* tetragonal NiPdScCd (P42/mmc, No. 131): DFT (PBEsol) unit cell volume 126.9 Å³, number of atoms in the cell 8
* rhombohedral AlInS3 (R32, No. 155): r2SCAN meta-GGA unit cell volume (hexagonal axes) 591.2 Å³, number of atoms in the cell 30